* Zr4IrZn (I422): r²SCAN energy above the convex hull 44 meV atom⁻¹, crystal binding energy relative to isolated atoms 5.67 eV atom⁻¹, D(E$_F$) 0.95 per eV per atom, band-structure Sommerfeld coefficient γ$_{band}$ 13.38 mJ/(mol K²), theoretical density 8.67 g/cm3, heat of formation with spin-orbit effects included -0.447 eV atom⁻¹
* monoclinic Ir2 La4 Mg3 (P2/m): r²SCAN energy above the convex hull 35 meV atom⁻¹, crystal binding energy relative to isolated atoms 4.37 eV atom⁻¹, D(E$_F$) 0.64 per eV per atom, band-structure Sommerfeld coefficient γ$_{band}$ 13.50 mJ/(mol K²), theoretical density 6.66 g/cm3, heat of formation with spin-orbit effects included -0.454 eV atom⁻¹
* Hf3TiC2Se2 (P3m1): r²SCAN energy above the convex hull 8 meV atom⁻¹, crystal binding energy relative to isolated atoms 6.78 eV atom⁻¹, D(E$_F$) 0.19 per eV per atom, band-structure Sommerfeld coefficient γ$_{band}$ 3.60 mJ/(mol K²), theoretical density 10.39 g/cm3, heat of formation with spin-orbit effects included -1.275 eV atom⁻¹
* monoclinic Cu2 La3 Si4 (C2/m): r²SCAN energy above the convex hull 0.0 meV atom⁻¹, crystal binding energy relative to isolated atoms 5.02 eV atom⁻¹, D(E$_F$) 0.48 per eV per atom, band-structure Sommerfeld coefficient γ$_{band}$ 10.17 mJ/(mol K²), theoretical density 5.63 g/cm3
* tetragonal Al1 Ir2 Mn1 (P4/mmm): r²SCAN energy above the convex hull 26 meV atom⁻¹, crystal binding energy relative to isolated atoms 6.01 eV atom⁻¹, D(E$_F$) 0.41 per eV per atom, band-structure Sommerfeld coefficient γ$_{band}$ 3.92 mJ/(mol K²), theoretical density 14.1 g/cm3, heat of formation with spin-orbit effects included -0.719 eV atom⁻¹
* tetragonal Mn1 Rh4 Sc3 (P4/mmm): r²SCAN energy above the convex hull 26 meV atom⁻¹, crystal binding energy relative to isolated atoms 5.56 eV atom⁻¹, D(E$_F$) 0.25 per eV per atom, band-structure Sommerfeld coefficient γ$_{band}$ 4.64 mJ/(mol K²), theoretical density 7.84 g/cm3
* PuTe (Fm-3m): r²SCAN+rVV10 energy above the convex hull 0.0 meV atom⁻¹, crystal binding energy relative to isolated atoms 4.55 eV atom⁻¹, D(E$_F$) 1.08 per eV per atom, band-structure Sommerfeld coefficient γ$_{band}$ 5.08 mJ/(mol K²), theoretical density 9.91 g/cm3, heat of formation with spin-orbit effects included -1.363 eV atom⁻¹ [observed: density = 10.33 g/cm³ (NaCl type, from X-ray cell)]
* monoclinic Bi6 Pt1 Rh1 (C2/m): r²SCAN+rVV10 energy above the convex hull 31 meV atom⁻¹, crystal binding energy relative to isolated atoms 3.56 eV atom⁻¹, D(E$_F$) 0.55 per eV per atom, band-structure Sommerfeld coefficient γ$_{band}$ 10.40 mJ/(mol K²), theoretical density 11.12 g/cm3, heat of formation with spin-orbit effects included -0.092 eV atom⁻¹
* cubic Ga1 Ir1 Sc2 (Fm$\bar{3}$m): r²SCAN energy above the convex hull 39 meV atom⁻¹, crystal binding energy relative to isolated atoms 5.37 eV atom⁻¹, D(E$_F$) 0.44 per eV per atom, band-structure Sommerfeld coefficient γ$_{band}$ 4.16 mJ/(mol K²), theoretical density 8.32 g/cm3, heat of formation with spin-orbit effects included -0.858 eV atom⁻¹
* hexagonal B1 Co4 La1 (P6/mmm): r²SCAN energy above the convex hull 96 meV atom⁻¹, crystal binding energy relative to isolated atoms 4.94 eV atom⁻¹, D(E$_F$) 0.56 per eV per atom, band-structure Sommerfeld coefficient γ$_{band}$ 7.98 mJ/(mol K²), theoretical density 8.20 g/cm3
* tetragonal In6 Y1 Zn1 (P4/mmm): r²SCAN energy above the convex hull 92 meV atom⁻¹, crystal binding energy relative to isolated atoms 2.68 eV atom⁻¹, D(E$_F$) 0.46 per eV per atom, band-structure Sommerfeld coefficient γ$_{band}$ 8.72 mJ/(mol K²), theoretical density 7.26 g/cm3
* BaAg2Zn (R-3m): r²SCAN energy above the convex hull 45 meV atom⁻¹, crystal binding energy relative to isolated atoms 2.53 eV atom⁻¹, D(E$_F$) 0.49 per eV per atom, band-structure Sommerfeld coefficient γ$_{band}$ 4.60 mJ/(mol K²), theoretical density 6.59 g/cm3